Simulation summary

HSE06 + spin-orbit coupling predicts that CaLa2Ta2N6 (space group I4/mmm) has a thermoelectric power of the undoped crystal parallel to the a axis at 600 K of -378 μV K⁻¹ and a thermoelectric power of the undoped crystal parallel to the a axis at 900 K of -248 μV K⁻¹. HSE06 + spin-orbit coupling gives AgTlI2 (space group I4/mcm, tetragonal) an intrinsic Seebeck coefficient at 900 K of -404 μV K⁻¹. r²SCAN + spin-orbit coupling gives Ag3VS4 (space group Pmn21) (remark: The undoped crystal's own electrons and holes change the coefficient by 10 μV/K or more up to 10¹⁸ per cm³ at 600 K and up to 10¹⁹ at 900 K, and the second set's often at heavier doping and lower temperature too. Those values hang on the gap, and on giving electrons and holes the same relaxation time. r2SCAN usually makes a gap too narrow. HSE06 gives these bands a gap of 1.38 eV) a thermoelectric power of the undoped crystal parallel to the a axis at 600 K of 610 μV K⁻¹, a thermoelectric power of the undoped crystal parallel to the a axis at 900 K of 426 μV K⁻¹, an intrinsic b-axis thermopower at 600 K of 473 μV K⁻¹, an intrinsic b-axis thermopower at 900 K of 336 μV K⁻¹, a Seebeck coefficient S_c of the undoped material at 600 K of -54 μV K⁻¹ and a Seebeck coefficient S_c of the undoped material at 900 K of 4 μV K⁻¹. r²SCAN + spin-orbit coupling predicts that Tl2CS3 (space group C2/c) has an intrinsic S(900 K) along the σ_max axis of -418 μV K⁻¹, an undoped Seebeck coefficient along the second-best conducting direction at 900 K of -102 μV K⁻¹ and a thermopower S at 900 K (undoped, direction of third-highest electrical conductivity) of -374 μV K⁻¹. HSE06 + spin-orbit coupling gives Bi3AsSe3 (space group P21/m, monoclinic) an intrinsic S(300 K) along the σ_max axis of 7 μV K⁻¹, an intrinsic S(600 K) along the σ_max axis of -3 μV K⁻¹, an intrinsic S(900 K) along the σ_max axis of -37 μV K⁻¹, an undoped Seebeck coefficient along the second-best conducting direction at 300 K of -108 μV K⁻¹, an undoped Seebeck coefficient along the second-best conducting direction at 600 K of -143 μV K⁻¹ and an undoped Seebeck coefficient along the second-best conducting direction at 900 K of -149 μV K⁻¹. HSE06 + spin-orbit coupling predicts that alpha-SnS (space group Pnma) has a thermoelectric power of the undoped crystal parallel to the a axis at 600 K of -52 μV K⁻¹, a thermoelectric power of the undoped crystal parallel to the a axis at 900 K of -36 μV K⁻¹, an intrinsic b-axis thermopower at 600 K of 216 μV K⁻¹, an intrinsic b-axis thermopower at 900 K of 158 μV K⁻¹, a Seebeck coefficient S_c of the undoped material at 600 K of -544 μV K⁻¹ and a Seebeck coefficient S_c of the undoped material at 900 K of -428 μV K⁻¹. r²SCAN + spin-orbit coupling gives Bi2AgSe3Cl (space group P21/m, monoclinic) (remark: The undoped crystal's own electrons and holes change the coefficient by 10 μV/K or more up to 10¹⁸ per cm³ at 600 K and up to 10¹⁹ at 900 K, and the second set's often at heavier doping and lower temperature too. Those values hang on the gap, and on giving electrons and holes the same relaxation time. r2SCAN usually makes a gap too narrow. HSE06 gives these bands a gap of 0.81 eV) an intrinsic Seebeck coefficient at 300 K of -70 μV K⁻¹, an intrinsic Seebeck coefficient at 600 K of 26 μV K⁻¹ and an intrinsic Seebeck coefficient at 900 K of 58 μV K⁻¹. r²SCAN + spin-orbit coupling gives Ge3As2P (space group C2/m, monoclinic) (remark: The undoped crystal's own electrons and holes change the coefficient by 10 μV/K or more up to 10¹⁸ per cm³ at 600 K and up to 10¹⁹ at 900 K, and the second set's often at heavier doping and lower temperature too. Those values hang on the gap, and on giving electrons and holes the same relaxation time. r2SCAN usually makes a gap too narrow. HSE06 gives these bands a gap of 0.98 eV) an intrinsic S(600 K) along the σ_max axis of 382 μV K⁻¹, an intrinsic S(900 K) along the σ_max axis of 243 μV K⁻¹, an undoped Seebeck coefficient along the second-best conducting direction at 600 K of -192 μV K⁻¹, an undoped Seebeck coefficient along the second-best conducting direction at 900 K of -142 μV K⁻¹, a thermopower S at 600 K (undoped, direction of third-highest electrical conductivity) of -691 μV K⁻¹ and a thermopower S at 900 K (undoped, direction of third-highest electrical conductivity) of -544 μV K⁻¹. HSE06 + spin-orbit coupling gives TaS3 (space group P21/m) a thermopower S at 300 K (undoped, direction of third-highest electrical conductivity) of -421 μV K⁻¹, a thermopower S at 600 K (undoped, direction of third-highest electrical conductivity) of -181 μV K⁻¹ and a thermopower S at 900 K (undoped, direction of third-highest electrical conductivity) of -97 μV K⁻¹. r²SCAN + spin-orbit coupling predicts that Ti3AlC2 (space group P63/mmc) (remark: The undoped crystal's own electrons and holes change the coefficient by 10 μV/K or more up to 10²¹ per cm³ at 300 K, up to 10²¹ at 600 K and up to 10²¹ at 900 K, and the second set's often at heavier doping and lower temperature too. Those values hang on the overlap, and on giving electrons and holes the same relaxation time. r2SCAN can close a real gap. HSE06 gives these bands no gap) has a thermoelectric power of the undoped crystal parallel to the a axis at 300 K of 14 μV K⁻¹, a thermoelectric power of the undoped crystal parallel to the a axis at 600 K of 21 μV K⁻¹ and a thermoelectric power of the undoped crystal parallel to the a axis at 900 K of 26 μV K⁻¹. HSE06 + spin-orbit coupling gives Sr2MgBiP (space group Cmc21) a thermoelectric power of the undoped crystal parallel to the a axis at 600 K of -99 μV K⁻¹, a thermoelectric power of the undoped crystal parallel to the a axis at 900 K of -130 μV K⁻¹, an intrinsic b-axis thermopower at 600 K of 210 μV K⁻¹, an intrinsic b-axis thermopower at 900 K of 144 μV K⁻¹ and a Seebeck coefficient S_c of the undoped material at 600 K of 55 μV K⁻¹. r²SCAN + spin-orbit coupling gives InAg5F8 (space group C2/m, monoclinic) (remark: The undoped crystal's own electrons and holes change the coefficient by 10 μV/K or more up to 10¹⁸ per cm³ at 600 K and up to 10²⁰ at 900 K, and the second set's often at heavier doping and lower temperature too. Those values, of which some even have their sign reversed, hang on the gap, and on giving electrons and holes the same relaxation time. r2SCAN usually makes a gap too narrow. HSE06 gives these bands a gap of 2.23 eV; The holes are so heavy that they may hop rather than move in bands, which the calculation assumes) an intrinsic Seebeck coefficient at 600 K of -649 μV K⁻¹ and an intrinsic Seebeck coefficient at 900 K of -445 μV K⁻¹. r²SCAN + spin-orbit coupling gives Bi4La2O9 (space group C2, monoclinic) an intrinsic Seebeck coefficient at 900 K of -350 μV K⁻¹. r²SCAN + spin-orbit coupling gives 1T-HfS2 (space group P-3m1) (remark: The undoped crystal's own electrons and holes change the coefficient by 10 μV/K or more up to 10¹⁸ per cm³ at 900 K, and the second set's often at heavier doping and lower temperature too. Those values hang on the gap, and on giving electrons and holes the same relaxation time. r2SCAN usually makes a gap too narrow. HSE06 gives these bands a gap of 1.84 eV) a thermoelectric power of the undoped crystal parallel to the a axis at 600 K of -811 μV K⁻¹, a thermoelectric power of the undoped crystal parallel to the a axis at 900 K of -502 μV K⁻¹, a Seebeck coefficient S_c of the undoped material at 600 K of 1019 μV K⁻¹ and a Seebeck coefficient S_c of the undoped material at 900 K of 738 μV K⁻¹. r²SCAN + spin-orbit coupling predicts that Ga2Yb (space group P63/mmc, hexagonal) (remark: The undoped crystal's own electrons and holes change the coefficient by 10 μV/K or more up to 10²¹ per cm³ at 300 K, up to 10²¹ at 600 K and up to 10²¹ at 900 K, and the second set's often at heavier doping and lower temperature too. Those values, of which some even have their sign reversed, hang on the overlap, and on giving electrons and holes the same relaxation time. r2SCAN can close a real gap) has a thermoelectric power of the undoped crystal parallel to the a axis at 300 K of -62 μV K⁻¹, a thermoelectric power of the undoped crystal parallel to the a axis at 600 K of -74 μV K⁻¹, a thermoelectric power of the undoped crystal parallel to the a axis at 900 K of -72 μV K⁻¹, a Seebeck coefficient S_c of the undoped material at 300 K of -38 μV K⁻¹, a Seebeck coefficient S_c of the undoped material at 600 K of -58 μV K⁻¹ and a Seebeck coefficient S_c of the undoped material at 900 K of -71 μV K⁻¹. r²SCAN + spin-orbit coupling gives Ca2MgBi2 (space group Cmc21) (remark: The undoped crystal's own electrons and holes change the coefficient by 10 μV/K or more up to 10¹⁸ per cm³ at 300 K, up to 10¹⁹ at 600 K and up to 10¹⁹ at 900 K, and the second set's often at heavier doping and lower temperature too. Those values, of which some even have their sign reversed, hang on the gap, and on giving electrons and holes the same relaxation time. r2SCAN usually makes a gap too narrow. HSE06 gives these bands a gap of 0.20 eV) a thermoelectric power of the undoped crystal parallel to the a axis at 300 K of -316 μV K⁻¹, a thermoelectric power of the undoped crystal parallel to the a axis at 600 K of -228 μV K⁻¹, a thermoelectric power of the undoped crystal parallel to the a axis at 900 K of -186 μV K⁻¹, an intrinsic b-axis thermopower at 300 K of 222 μV K⁻¹, an intrinsic b-axis thermopower at 600 K of 132 μV K⁻¹ and an intrinsic b-axis thermopower at 900 K of 107 μV K⁻¹. HSE06 + spin-orbit coupling predicts that RuBiSe (space group P21/c, monoclinic) has an intrinsic Seebeck coefficient at 600 K of 8 μV K⁻¹ and an intrinsic Seebeck coefficient at 900 K of -52 μV K⁻¹. HSE06 + spin-orbit coupling predicts that MgHfPd2Bi2 (space group I-42d) has an intrinsic Seebeck coefficient at 300 K of 37 μV K⁻¹, an intrinsic Seebeck coefficient at 600 K of 34 μV K⁻¹ and an intrinsic Seebeck coefficient at 900 K of 23 μV K⁻¹. r²SCAN + spin-orbit coupling predicts that AuF (space group P21/m) (remark: The undoped crystal's own electrons and holes change the coefficient by 10 μV/K or more up to 10²⁰ per cm³ at 300 K, up to 10²⁰ at 600 K and up to 10²⁰ at 900 K, and the second set's often at heavier doping and lower temperature too. Those values hang on the overlap, and on giving electrons and holes the same relaxation time. r2SCAN can close a real gap. HSE06 gives these bands a gap of 0.23 eV) has an intrinsic Seebeck coefficient at 300 K of 11 μV K⁻¹, an intrinsic Seebeck coefficient at 600 K of 15 μV K⁻¹ and an intrinsic Seebeck coefficient at 900 K of 16 μV K⁻¹. r²SCAN + spin-orbit coupling predicts that InSrAs (space group Pnma, orthorhombic) (remark: The undoped crystal's own electrons and holes change the coefficient by 10 μV/K or more up to 10²⁰ per cm³ at 300 K, up to 10²⁰ at 600 K and up to 10²⁰ at 900 K, and the second set's often at heavier doping and lower temperature too. Those values, of which some even have their sign reversed, hang on the overlap, and on giving electrons and holes the same relaxation time. r2SCAN can close a real gap. HSE06 gives these bands no gap) has an intrinsic Seebeck coefficient at 300 K of -10 μV K⁻¹, an intrinsic Seebeck coefficient at 600 K of -7 μV K⁻¹ and an intrinsic Seebeck coefficient at 900 K of -3 μV K⁻¹. r²SCAN + spin-orbit coupling gives PbTe2 (space group Pa-3, cubic) (remark: The undoped crystal's own electrons and holes change the coefficient by 10 μV/K or more up to 10¹⁹ per cm³ at 300 K, up to 10¹⁹ at 600 K and up to 10²⁰ at 900 K, and the second set's often at heavier doping and lower temperature too. Those values hang on the gap, and on giving electrons and holes the same relaxation time. r2SCAN can close a real gap. HSE06 gives these bands no gap) an intrinsic Seebeck coefficient at 300 K of -10 μV K⁻¹, an intrinsic Seebeck coefficient at 600 K of 30 μV K⁻¹ and an intrinsic Seebeck coefficient at 900 K of 55 μV K⁻¹. r²SCAN + spin-orbit coupling predicts that AgBiCr4O14 (space group I4) (remark: The holes are so heavy that they may hop rather than move in bands, which the calculation assumes) has a thermoelectric power of the undoped crystal parallel to the a axis at 900 K of -922 μV K⁻¹ and a Seebeck coefficient S_c of the undoped material at 900 K of -585 μV K⁻¹. r²SCAN + spin-orbit coupling predicts that defect chalcopyrite HgGa2Se4 (space group I-4) has a thermoelectric power of the undoped crystal parallel to the a axis at 900 K of -594 μV K⁻¹ and a Seebeck coefficient S_c of the undoped material at 900 K of -482 μV K⁻¹. r²SCAN + spin-orbit coupling gives ZnCdSi2P4 (space group I-4, tetragonal) a thermoelectric power of the undoped crystal parallel to the a axis at 900 K of -340 μV K⁻¹ and a Seebeck coefficient S_c of the undoped material at 900 K of -154 μV K⁻¹.